Simulation summary

| Compound | Space group | Case | Method | Result |
|---|---|---|---|---|
| Mg6TiO8 | Fm-3m | - | MS1 | calculated energy gap 4.35 eV |
| ScSiTe3 | P-31m | holes | HSE06 + spin-orbit coupling | Seebeck coefficient (1e+18 cm⁻³ doping, 600 K) 544 μV K⁻¹; Seebeck coefficient (1e+19 cm⁻³ doping, 600 K) 349 μV K⁻¹; Seebeck coefficient (1e+20 cm⁻³ doping, 600 K) 174 μV K⁻¹; Seebeck coefficient (1e+21 cm⁻³ doping, 600 K) 54 μV K⁻¹ |